Simulation summary

## Cu2In2O5 in Pna21
r²SCAN+U results
theoretical density: 6.77 g/cm^3
energy relative to competing phases: 10 meV/atom

## Zr6ZnSn in Pm-3
r2SCAN meta-GGA results
imaginary part of the dielectric constant due to interband transitions at 3 eV: 10
imaginary part of the dielectric constant due to interband transitions at 5 eV: 7.6

## AgAlGeSe4 in I-4
AMSET without the carriers' screening of phonons (r²SCAN's bands fitted to HSE06's, with spin-orbit coupling) results
Fröhlich scattering fraction for holes in the impurity-free crystal at 600 K: 90 %
AMSET p-type PF_best/PF_worst at 600 K and the optimal doping for the best axis: 1.3
doping-optimised p-type AMSET power factor along the most favourable axis at 600 K: 14.3 μW/(cm K²)
σ (p = 10¹⁹ cm⁻³, 600 K, AMSET): 5 S/cm
hole mobility at p = 10¹⁹ cm⁻³ and 600 K (AMSET): 3 cm² V⁻¹ s⁻¹

## BaCa₂La in P4/mmm, #123
r2SCAN meta-GGA results
relative change in magnetic moment per unit volumetric strain, (dM/M)/(dV/V): 0.99
K: 15.7 GPa

## YPdAl₄ in Cmcm, #63
r2SCAN meta-GGA results
density of states at the Fermi level: 0.31 per eV per atom

## InGaZnO4 in P2/m, Al on Zn's site next to a vacancy of Ga, an ordered alloy
HSE06 hybrid DFT results
remark: Al_Zn–v_Ga(-2) can rearrange into a lower defect; Al_Zn–v_Ga can rearrange into a lower defect
metastable transition level ε(-2/-1) measured from the VBM: 1.39 eV
metastable transition level ε(-2/-1) measured down from the CBM: 1.60 eV

## P213 PdGa(110) on F-43m GaP(110)
r²SCAN+rVV10 results
remark: this method failed a lab check: work of separation
interfacial work of separation: 1.46 J m⁻²

## W2Ni6Ru in C2/m
r2SCAN meta-GGA results
N(EF) with SOC: 0.75 per eV per atom
cohesive energy with SOC: 5.39 eV per atom

## PtPd2In in P4/mmm
PET-OMat-S (machine-learned potential) results
compression modulus: 156 GPa

## Li2WO3(TeO3) in P21/c
r2SCAN meta-GGA results
electron DOS mass mde: 7.2 m_0
Nc at 300 K: 4.9e+20 cm⁻³
energy separation to the next conduction band: 0.00 eV
effective mass of a hole (m*h): 1.9 m_0
density of states effective mass of holes: 2.0 m_0
300 K effective density of valence-band states NV: 6.9e+19 cm⁻³

## Sr2SnBi4 in I4/mmm
r²SCAN+rVV10 results
bare plasma frequency ωpl: 5.99 eV
rms band velocity at the Fermi level: 10.2 ×10⁵ m/s
product of resistivity and mean free path: 14.7 ×10⁻¹⁶ Ω m²
lowest Drude plasma frequency: 4.09 eV
largest intraband plasma frequency: 6.75 eV
ρ0λ along the best axis: 12.0 ×10⁻¹⁶ Ω m²

## Cm₂PN₄ in Pnma, #62
r2SCAN meta-GGA results
ρ × λ (worst axis): 51.5 ×10⁻¹⁶ Ω m²
transport spin polarization: 100 %

## Cr₃Au in Pm3̄n, #223, using the V₃Au cell parameters
HSE03 results
remark: doubtful
near-EF spin polarization: -20.64 %

## Sn2WO5 in P21/c, at 300 K
r²SCAN+rVV10 results
third-order force as a percentage of the second-order force for classical thermal displacements: 15
percentage share of four-phonon interactions in the scattering of heat-conducting phonons: 12
percentage of lattice thermal conductivity from wave-like tunnelling: 28

## lithium hexafluoroarsenate in R3̄, #148
r²SCAN+rVV10 results
volume per atom: 11.0 A^3/atom

## CaPt₂P₄ in I4/mmm, #139
r2SCAN meta-GGA results
theoretical density: 6.996 g/cm^3
⟨dNN⟩: 2.364 Å
lattice parameter along the a axis: 6.915 Å
unit-cell parameter c: 5.502 Å
average distance from the Pt site to its 4 nearest neighbors: 2.366 Å